{"compound": "Ga3BAs4", "space_group": "Cm", "method": "AM05", "unit cell volume [Å³]": 323.6, "number of formula units Z": 2}
{"compound": "GaAlS3", "space_group": "Cm, No. 8", "method": "PET-MAD-S 1.6 (machine-learned potential)", "volume of the conventional unit cell [Å³]": 381.9, "number of atoms in the cell": 20}
{"compound": "Cu3Al", "space_group": "Pmmn, No. 59", "method": "r²SCAN+rVV10", "unit cell volume [Å³]": 95.36, "number of atoms in the cell": 8}
{"compound": "Au3ScCl6", "space_group": "C2/m, No. 12", "method": "r²SCAN+D4", "cell volume (20 atoms) [Å³]": 486.4}
{"compound": "MgZnTe2", "space_group": "R3m", "method": "revPBE", "cell volume V (hexagonal axes, 12 atoms) [Å³]": 394.5}
{"compound": "ordered Zr0.75Ti0.25N", "space_group": "Pmm2, No. 25", "method": "AM05", "conventional cell volume [Å³]": 89.50, "number of atoms in the cell": 8, "volume per atom [Å³]": 11.19}
{"compound": "Li4Ge", "space_group": "I4/m, No. 87", "method": "r²SCAN+rVV10", "volume of the unit cell (Z = 2) [Å³]": 155.4}
{"compound": "Sc5AsSe4", "space_group": "Immm, No. 71", "method": "PBEsol", "unit cell volume (20 atoms) [Å³]": 393.5, "volume per atom [Å³]": 19.67}